Compound & Symmetry & Functional & Remark & Result \\
\hline
hexagonal LaHI₂ & P6₃/mmc & rev-vdW-DF2 & - & volume of the conventional unit cell 236.5 Å³; number of atoms in the cell 8 \\
monoclinic CuCd₂GaS₄ & Cm & r2SCAN+D3(BJ)-ATM & - & volume of the conventional unit cell 345.5 Å³; number of atoms in the cell 16; volume per atom 21.59 Å³ \\
orthorhombic Ru₂N & Pnnm & HSE06 & - & volume of the conventional unit cell (Z = 2) 67.06 Å³; volume per atom 11.18 Å³ \\
Co2In3 & P-3m1 & HISS & doubtful & volume of the conventional unit cell 99.61 Å³; number of atoms in the cell 5; volume per atom 19.92 Å³ \\
ZnNiMn3O8 & P1 & PBE & - & volume of the conventional unit cell (Z = 1) 131.0 Å³; volume per atom 10.08 Å³ \\
hexagonal AlNiP & P6̄m2 & r²SCAN & - & volume of the conventional unit cell 40.06 Å³; number of formula units Z 1 \\
tetragonal Li₂PbTa₂O₇ & I4/mmm & PBE & - & volume of the conventional unit cell 292.5 Å³; number of formula units Z 2 \\
Na4CdP2 & R-3m & r2SCAN+rVV10 & - & volume of the conventional unit cell (hexagonal axes) 544.7 Å³; number of atoms in the cell 21; volume per atom 25.94 Å³ \\
MgHg2Zn2Te5 & R3m & LDA & - & volume of the conventional unit cell (hexagonal axes, 30 atoms) 909.0 Å³; volume per atom 30.30 Å³ \\
orthorhombic CuPdO₂ & Pmmm & HSE06 & - & volume of the conventional unit cell 46.72 Å³; number of formula units Z 1 \\
monoclinic La₈CoAg₂ & C2/m & r²SCAN & - & volume of the conventional unit cell (22 atoms) 722.3 Å³; volume per atom 32.83 Å³ \\
Ca5Ge3H & I4/mcm & PET-OMat-S (machine-learned potential) & - & volume of the conventional unit cell (Z = 4) 877.3 Å³; volume per atom 24.37 Å³ \\